DFT results

DFT-r2SCAN predicts that InAl2N3 (Cmc21) (element: N) has an average screening-induced shift of the nitrogen 1s level of 1.08 eV.